compound	symmetry	system	functional	result
rutile VO2	-	-	PBEsol+SOC	average DOS within approximately ±0.2 eV of the Fermi level 0.516 states/eV per atom; maximum local spin moment 1.029 μ_B; largest orbital moment magnitude on any atom 0.023 μ_B
CaLa2Ga3	P4/mmm	-	HSE06	average DOS within approximately ±0.2 eV of the Fermi level 0.575 states/eV per atom
Y2IrNi	No. 11	-	HISS+SOC	average DOS within approximately ±0.2 eV of the Fermi level 0.429 states/eV per atom
Sn7Si	Cm	-	PBEsol	average DOS within approximately ±0.2 eV of the Fermi level 0.074 states/eV per atom
CrB-type MnB	-	(001) surface plane, 8.8 Å film	PBEsol+SOC	average DOS within approximately ±0.2 eV of the Fermi level 0.425 states/eV per atom; maximum local spin moment 2.816 μ_B; largest orbital moment magnitude on any atom 0.018 μ_B
TiNbSnC	P63mc	-	PBEsol	average DOS within approximately ±0.2 eV of the Fermi level 0.545 states/eV per atom; isotropic shear modulus μ (Hill approximation) 90.43 GPa; VRH Young's modulus 229.8 GPa; elastic modulus C11 266.8 GPa; elastic modulus C12 116.8 GPa; elastic modulus C13 111.0 GPa
Li3GaTe4	No. 121	-	r²SCAN	average DOS within approximately ±0.2 eV of the Fermi level 0.455 states/eV per atom
TaMoRuPt	No. 47	-	OFR2	average DOS within approximately ±0.2 eV of the Fermi level 0.725 states/eV per atom; Fermi-surface average of v_F 5.714 10⁵ m/s
Ti3Co2PdSi3	No. 8	-	r²SCAN	average DOS within approximately ±0.2 eV of the Fermi level 0.635 states/eV per atom
Ir3Te4	No. 166	+1.6% biaxial strain in the (11-20) plane, other dimensions held	r²SCAN	average DOS within approximately ±0.2 eV of the Fermi level 0.897 states/eV per atom; mean in-plane stress σ_∥ (positive = tensile) 1.592 GPa
W2MoCo3	Pmm2	at 6 GPa	r²SCAN	average DOS within approximately ±0.2 eV of the Fermi level 1.057 states/eV per atom